DFT results

Task: estimate the r2SCAN+rVV10 result for chalcopyrite CdSnSb2.
Answer: B/G 2.24, longitudinal acoustic velocity 3.54 km/s, S-wave velocity V_S 1.87 km/s, Debye sound velocity v_D 2.09 km/s, Debye temperature 191 K and minimum lattice thermal conductivity κ_min 0.38 W/(m K)

Task: estimate the r2SCAN result for ordered Ta0.8Nb0.2Ir (P4/mmm) (remark: metallic, and in good metals electrons carry most of the heat).
Answer: B/G 2.55, longitudinal acoustic velocity 4.88 km/s, S-wave velocity V_S 2.47 km/s, Debye sound velocity v_D 2.77 km/s, Debye temperature 329 K and minimum lattice thermal conductivity κ_min 0.87 W/(m K)

Q: What does r2SCAN give for Y3Sc3CoIn2 (P-62m) (remark: metallic, and in good metals electrons carry most of the heat)?
A: The B/G is 2.05, the longitudinal acoustic velocity is 4.53 km/s, the S-wave velocity V_S is 2.46 km/s, the Debye sound velocity v_D is 2.75 km/s, the Debye temperature is 280 K and the minimum lattice thermal conductivity κ_min is 0.62 W/(m K).

Task: estimate the r2SCAN result for Mg5Pt4Sn (P4/mmm) (remark: metallic, and in good metals electrons carry most of the heat).
Answer: B/G 3.19, longitudinal acoustic velocity 3.75 km/s, S-wave velocity V_S 1.76 km/s, Debye sound velocity v_D 1.98 km/s, Debye temperature 230 K and minimum lattice thermal conductivity κ_min 0.61 W/(m K)

Q: What does r2SCAN+rVV10 give for K2TlGdI6 (C2)?
A: The B/G is 2.56, the longitudinal acoustic velocity is 1.80 km/s, the S-wave velocity V_S is 0.91 km/s, the Debye sound velocity v_D is 1.02 km/s, the Debye temperature is 85 K and the minimum lattice thermal conductivity κ_min is 0.16 W/(m K).

Task: estimate the r2SCAN result for Ta2Co2RuIrZn2 (P-4m2) (remark: metallic, and in good metals electrons carry most of the heat).
Answer: B/G 2.80, longitudinal acoustic velocity 4.93 km/s, S-wave velocity V_S 2.42 km/s, Debye sound velocity v_D 2.72 km/s, Debye temperature 337 K and minimum lattice thermal conductivity κ_min 0.94 W/(m K)

Task: estimate the r2SCAN result for La2Mn2Ge2N (C2/m) (remark: metallic, and in good metals electrons carry most of the heat).
Answer: B/G 1.54, longitudinal acoustic velocity 4.79 km/s, S-wave velocity V_S 2.82 km/s, Debye sound velocity v_D 3.13 km/s, Debye temperature 346 K and minimum lattice thermal conductivity κ_min 0.80 W/(m K)

Task: estimate the r2SCAN result for LaPtCuAl5 (Imm2) (remark: metallic, and in good metals electrons carry most of the heat).
Answer: B/G 1.69, longitudinal acoustic velocity 5.52 km/s, S-wave velocity V_S 3.18 km/s, Debye sound velocity v_D 3.53 km/s, Debye temperature 400 K and minimum lattice thermal conductivity κ_min 0.96 W/(m K)

Task: estimate the r2SCAN+rVV10 result for InGaSeS (P3m1).
Answer: B/G 1.74, longitudinal acoustic velocity 3.30 km/s, S-wave velocity V_S 1.88 km/s, Debye sound velocity v_D 2.09 km/s, Debye temperature 212 K and minimum lattice thermal conductivity κ_min 0.46 W/(m K)

Q: What does r2SCAN+rVV10 give for KAgS (Pnma)?
A: The B/G is 2.62, the longitudinal acoustic velocity is 2.78 km/s, the S-wave velocity V_S is 1.40 km/s, the Debye sound velocity v_D is 1.57 km/s, the Debye temperature is 150 K and the minimum lattice thermal conductivity κ_min is 0.32 W/(m K).

Task: estimate the r2SCAN+rVV10 result for C10H12Cl2CuO6 (C2/c).
Answer: B/G 2.38, longitudinal acoustic velocity 4.43 km/s, S-wave velocity V_S 2.30 km/s, Debye sound velocity v_D 2.57 km/s, Debye temperature 357 K and minimum lattice thermal conductivity κ_min 1.1 W/(m K)

Task: estimate the r2SCAN+rVV10 result for Y6NiTe5 (C2/m) (remark: metallic, and in good metals electrons carry most of the heat).
Answer: B/G 1.51, longitudinal acoustic velocity 4.11 km/s, S-wave velocity V_S 2.44 km/s, Debye sound velocity v_D 2.70 km/s, Debye temperature 263 K and minimum lattice thermal conductivity κ_min 0.54 W/(m K)

Task: estimate the r2SCAN result for NiAuZn2 (P4/mmm) (remark: metallic, and in good metals electrons carry most of the heat).
Answer: B/G 5.40, longitudinal acoustic velocity 3.99 km/s, S-wave velocity V_S 1.54 km/s, Debye sound velocity v_D 1.74 km/s, Debye temperature 217 K and minimum lattice thermal conductivity κ_min 0.69 W/(m K)

Task: estimate the r2SCAN result for BiInO4 (P2/c).
Answer: B/G 2.47, longitudinal acoustic velocity 5.24 km/s, S-wave velocity V_S 2.68 km/s, Debye sound velocity v_D 3.01 km/s, Debye temperature 380 K and minimum lattice thermal conductivity κ_min 1.1 W/(m K)

Q: What does r2SCAN give for Ni5ZnP (P4/mmm) (remark: metallic, and in good metals electrons carry most of the heat)?
A: The B/G is 2.37, the longitudinal acoustic velocity is 6.16 km/s, the S-wave velocity V_S is 3.20 km/s, the Debye sound velocity v_D is 3.58 km/s, the Debye temperature is 476 K and the minimum lattice thermal conductivity κ_min is 1.4 W/(m K).

Q: What does r2SCAN give for Ti2V3Al3 (Pmmm) (remark: metallic, and in good metals electrons carry most of the heat)?
A: The B/G is 1.58, the longitudinal acoustic velocity is 6.94 km/s, the S-wave velocity V_S is 4.06 km/s, the Debye sound velocity v_D is 4.51 km/s, the Debye temperature is 544 K and the minimum lattice thermal conductivity κ_min is 1.4 W/(m K).

Q: What does r2SCAN+rVV10 give for C9H7ClF3NO4S (P-1)?
A: The B/G is 2.41, the longitudinal acoustic velocity is 3.20 km/s, the S-wave velocity V_S is 1.65 km/s, the Debye sound velocity v_D is 1.85 km/s, the Debye temperature is 249 K and the minimum lattice thermal conductivity κ_min is 0.74 W/(m K).

Q: What does r2SCAN give for VNiRh6 (I4/mmm) (remark: metallic, and in good metals electrons carry most of the heat)?
A: The B/G is 1.92, the longitudinal acoustic velocity is 6.33 km/s, the S-wave velocity V_S is 3.51 km/s, the Debye sound velocity v_D is 3.91 km/s, the Debye temperature is 492 K and the minimum lattice thermal conductivity κ_min is 1.3 W/(m K).

Task: estimate the r2SCAN result for Mn2Co3Ge (Cmmm) (remark: metallic, and in good metals electrons carry most of the heat).
Answer: B/G 1.67, longitudinal acoustic velocity 6.11 km/s, S-wave velocity V_S 3.52 km/s, Debye sound velocity v_D 3.91 km/s, Debye temperature 514 K and minimum lattice thermal conductivity κ_min 1.4 W/(m K)

Task: estimate the r2SCAN result for Y3Mg3PdPtCu (P-6) (remark: metallic, and in good metals electrons carry most of the heat).
Answer: B/G 3.12, longitudinal acoustic velocity 4.21 km/s, S-wave velocity V_S 1.99 km/s, Debye sound velocity v_D 2.24 km/s, Debye temperature 241 K and minimum lattice thermal conductivity κ_min 0.59 W/(m K)

Q: What does r2SCAN give for Mg8Rh2In (C2/m) (remark: metallic, and in good metals electrons carry most of the heat)?
A: The B/G is 2.82, the longitudinal acoustic velocity is 4.03 km/s, the S-wave velocity V_S is 1.98 km/s, the Debye sound velocity v_D is 2.22 km/s, the Debye temperature is 241 K and the minimum lattice thermal conductivity κ_min is 0.59 W/(m K).

Q: What does r2SCAN give for W2Co5Ir (Amm2) (remark: metallic, and in good metals electrons carry most of the heat)?
A: The B/G is 1.84, the longitudinal acoustic velocity is 5.48 km/s, the S-wave velocity V_S is 3.08 km/s, the Debye sound velocity v_D is 3.42 km/s, the Debye temperature is 444 K and the minimum lattice thermal conductivity κ_min is 1.2 W/(m K).

Q: What does r2SCAN+rVV10 give for VS2 (R3m)?
A: The B/G is 1.58, the longitudinal acoustic velocity is 5.00 km/s, the S-wave velocity V_S is 2.93 km/s, the Debye sound velocity v_D is 3.25 km/s, the Debye temperature is 372 K and the minimum lattice thermal conductivity κ_min is 0.89 W/(m K).

Q: What does r2SCAN give for T′-La2PdO4 (I4/mmm)?
A: The B/G is 2.36, the longitudinal acoustic velocity is 5.50 km/s, the S-wave velocity V_S is 2.87 km/s, the Debye sound velocity v_D is 3.21 km/s, the Debye temperature is 388 K and the minimum lattice thermal conductivity κ_min is 1.0 W/(m K).